r²SCAN run on monoclinic La2Ru2In in C2/c finished: distance to the convex hull = 28 meV atom⁻¹, atomisation energy per atom = 4.95 eV per atom, DOS at the Fermi level = 0.42 per eV per atom, γ_band = 4.95 mJ/(mol K²), crystallographic density D_x = 8.27 g/cc
r²SCAN run on MgZnGa in C2/m finished: distance to the convex hull = 37 meV atom⁻¹, atomisation energy per atom = 2.13 eV per atom, DOS at the Fermi level = 0.27 per eV per atom, γ_band = 1.89 mJ/(mol K²), crystallographic density D_x = 5.05 g/cc
r²SCAN run on monoclinic Y4PdGa in C2/c finished: distance to the convex hull = 95 meV atom⁻¹, atomisation energy per atom = 4.40 eV per atom, DOS at the Fermi level = 0.93 per eV per atom, γ_band = 13.20 mJ/(mol K²), crystallographic density D_x = 5.45 g/cc
r²SCAN run on orthorhombic BaIrIn2 in Cmcm finished: distance to the convex hull = 0.0 meV atom⁻¹, atomisation energy per atom = 3.99 eV per atom, DOS at the Fermi level = 0.48 per eV per atom, γ_band = 4.48 mJ/(mol K²), crystallographic density D_x = 8.81 g/cc, SOC-corrected formation energy = -0.494 eV per atom
r²SCAN run on monoclinic Co6Ga5 in C2/m finished: distance to the convex hull = 47 meV atom⁻¹, atomisation energy per atom = 3.99 eV per atom, DOS at the Fermi level = 0.31 per eV per atom, γ_band = 8.0 mJ/(mol K²), crystallographic density D_x = 8.47 g/cc
r²SCAN run on tetragonal Na2CrPN4 in I-4 finished: distance to the convex hull = 79 meV atom⁻¹, atomisation energy per atom = 4.13 eV per atom, DOS at the Fermi level = 0.05 per eV per atom, γ_band = 0.96 mJ/(mol K²), crystallographic density D_x = 3.16 g/cc
r²SCAN+U run on NiPtO4 in Cmmm finished: distance to the convex hull = 41 meV atom⁻¹, DOS at the Fermi level = 0.11 per eV per atom, γ_band = 1.56 mJ/(mol K²), crystallographic density D_x = 8.42 g/cc, SOC-corrected formation energy = -0.756 eV per atom
r²SCAN run on Zr3NbN4 in R-3m finished: distance to the convex hull = 67 meV atom⁻¹, atomisation energy per atom = 7.06 eV per atom, DOS at the Fermi level = 0.35 per eV per atom, γ_band = 6.56 mJ/(mol K²), crystallographic density D_x = 7.50 g/cc
r²SCAN run on Hf2ZrCu4Ge4 in Immm finished: distance to the convex hull = 36 meV atom⁻¹, atomisation energy per atom = 4.95 eV per atom, DOS at the Fermi level = 0.40 per eV per atom, γ_band = 10.3 mJ/(mol K²), crystallographic density D_x = 9.68 g/cc, SOC-corrected formation energy = -0.447 eV per atom
r²SCAN+rVV10 run on monoclinic Cu2HgGeTe3S in Cm finished: distance to the convex hull = 36 meV atom⁻¹, atomisation energy per atom = 3.12 eV per atom, DOS at the Fermi level = 0.016 per eV per atom, γ_band = 0.32 mJ/(mol K²), crystallographic density D_x = 6.54 g/cc, SOC-corrected formation energy = -0.167 eV per atom
r²SCAN run on orthorhombic SrCoPdAl5 in Imm2 finished: distance to the convex hull = 58 meV atom⁻¹, atomisation energy per atom = 4.06 eV per atom, DOS at the Fermi level = 0.47 per eV per atom, γ_band = 8.80 mJ/(mol K²), crystallographic density D_x = 4.43 g/cc
r²SCAN run on ErCuAs2 in P4/nmm finished: distance to the convex hull = 0.0 meV atom⁻¹, DOS at the Fermi level = 0.19 per eV per atom, γ_band = 1.80 mJ/(mol K²), crystallographic density D_x = 8.66 g/cc
r²SCAN run on orthorhombic ErNiB4 in Pbam finished: distance to the convex hull = 36 meV atom⁻¹, DOS at the Fermi level = 0.28 per eV per atom, γ_band = 4.02 mJ/(mol K²), crystallographic density D_x = 7.93 g/cc
r²SCAN run on tetragonal ordered LaNi2Sb0.5P1.5 in P-4m2 finished: distance to the convex hull = 125 meV atom⁻¹, atomisation energy per atom = 4.82 eV per atom, DOS at the Fermi level = 0.43 per eV per atom, γ_band = 5.05 mJ/(mol K²), crystallographic density D_x = 7.28 g/cc, SOC-corrected formation energy = -0.901 eV per atom
r²SCAN run on monoclinic ZrNi3Zn9 in C2/m finished: distance to the convex hull = 5 meV atom⁻¹, atomisation energy per atom = 2.79 eV per atom, DOS at the Fermi level = 0.37 per eV per atom, γ_band = 11.3 mJ/(mol K²), crystallographic density D_x = 8.06 g/cc
r²SCAN run on cubic Sc6ZrS8 in Fm-3m finished: distance to the convex hull = 38 meV atom⁻¹, atomisation energy per atom = 5.68 eV per atom, DOS at the Fermi level = 0.48 per eV per atom, γ_band = 16.9 mJ/(mol K²), crystallographic density D_x = 3.67 g/cc
r²SCAN run on tetragonal Y5Rh2Ge in I4/mcm finished: distance to the convex hull = 58 meV atom⁻¹, atomisation energy per atom = 5.16 eV per atom, DOS at the Fermi level = 0.88 per eV per atom, γ_band = 16.56 mJ/(mol K²), crystallographic density D_x = 6.24 g/cc
r²SCAN run on monoclinic Pd3In2Sb2 in P21/c finished: distance to the convex hull = 78 meV atom⁻¹, atomisation energy per atom = 3.57 eV per atom, DOS at the Fermi level = 0.31 per eV per atom, γ_band = 5.18 mJ/(mol K²), crystallographic density D_x = 8.56 g/cc, SOC-corrected formation energy = -0.401 eV per atom
r²SCAN run on cubic NbNi4Pd in F-43m finished: distance to the convex hull = 0.0 meV atom⁻¹, atomisation energy per atom = 5.14 eV per atom, DOS at the Fermi level = 0.51 per eV per atom, γ_band = 7.26 mJ/(mol K²), crystallographic density D_x = 9.90 g/cc
r²SCAN run on tetragonal Sr2CuZn3Ge4 in P-4m2 finished: distance to the convex hull = 28 meV atom⁻¹, atomisation energy per atom = 3.14 eV per atom, DOS at the Fermi level = 0.27 per eV per atom, γ_band = 6.3 mJ/(mol K²), crystallographic density D_x = 6.11 g/cc
r²SCAN+rVV10 run on V2CS2 in P-3m1 finished: distance to the convex hull = 184 meV atom⁻¹, atomisation energy per atom = 5.63 eV per atom, DOS at the Fermi level = 0.31 per eV per atom, γ_band = 3.60 mJ/(mol K²), crystallographic density D_x = 4.36 g/cc
r²SCAN run on monoclinic Pd2AgGa6 in C2/m finished: distance to the convex hull = 91 meV atom⁻¹, atomisation energy per atom = 3.34 eV per atom, DOS at the Fermi level = 0.31 per eV per atom, γ_band = 6.66 mJ/(mol K²), crystallographic density D_x = 8.12 g/cc
r²SCAN run on tetragonal BaCoAgP in P4/nmm finished: distance to the convex hull = 67 meV atom⁻¹, atomisation energy per atom = 3.85 eV per atom, DOS at the Fermi level = 0.55 per eV per atom, γ_band = 5.24 mJ/(mol K²), crystallographic density D_x = 6.37 g/cc
r²SCAN run on orthorhombic LaPd5Ge2 in Immm finished: distance to the convex hull = 29 meV atom⁻¹, atomisation energy per atom = 4.73 eV per atom, DOS at the Fermi level = 0.39 per eV per atom, γ_band = 7.28 mJ/(mol K²), crystallographic density D_x = 9.57 g/cc
r²SCAN run on CaAg4In in F-43m finished: distance to the convex hull = 2 meV atom⁻¹, atomisation energy per atom = 2.89 eV per atom, DOS at the Fermi level = 0.40 per eV per atom, γ_band = 5.70 mJ/(mol K²), crystallographic density D_x = 7.95 g/cc
r²SCAN run on tetragonal Ba2AgZn4In3 in P-4m2 finished: distance to the convex hull = 69 meV atom⁻¹, atomisation energy per atom = 2.34 eV per atom, DOS at the Fermi level = 0.39 per eV per atom, γ_band = 9.1 mJ/(mol K²), crystallographic density D_x = 6.56 g/cc
r²SCAN run on hexagonal Zr2Co3Al in P63/mmc finished: distance to the convex hull = 117 meV atom⁻¹, atomisation energy per atom = 5.19 eV per atom, DOS at the Fermi level = 0.75 per eV per atom, γ_band = 10.68 mJ/(mol K²), crystallographic density D_x = 7.37 g/cc
r²SCAN run on orthorhombic Y2PSe in Pmmn finished: distance to the convex hull = 10 meV atom⁻¹, atomisation energy per atom = 5.58 eV per atom, DOS at the Fermi level = 0.27 per eV per atom, γ_band = 2.56 mJ/(mol K²), crystallographic density D_x = 5.09 g/cc
r²SCAN run on tetragonal MgTi2MnIr2Ga2 in P-4m2 finished: distance to the convex hull = 35 meV atom⁻¹, atomisation energy per atom = 4.90 eV per atom, DOS at the Fermi level = 0.10 per eV per atom, γ_band = 1.84 mJ/(mol K²), crystallographic density D_x = 9.86 g/cc, SOC-corrected formation energy = -0.619 eV per atom
r²SCAN run on HfPd9Sb2 in P4/mmm finished: distance to the convex hull = 46 meV atom⁻¹, atomisation energy per atom = 4.56 eV per atom, DOS at the Fermi level = 0.53 per eV per atom, γ_band = 14.9 mJ/(mol K²), crystallographic density D_x = 11.86 g/cc, SOC-corrected formation energy = -0.529 eV per atom
r²SCAN run on Pd7Zn3 in C2/m finished: distance to the convex hull = 20 meV atom⁻¹, atomisation energy per atom = 3.72 eV per atom, DOS at the Fermi level = 0.40 per eV per atom, γ_band = 9.3 mJ/(mol K²), crystallographic density D_x = 10.82 g/cc
r²SCAN run on Cr3Pd12Au in P4/mmm finished: distance to the convex hull = 1 meV atom⁻¹, atomisation energy per atom = 4.08 eV per atom, DOS at the Fermi level = 1.36 per eV per atom, γ_band = 51.4 mJ/(mol K²), crystallographic density D_x = 11.32 g/cc, SOC-corrected formation energy = -0.138 eV per atom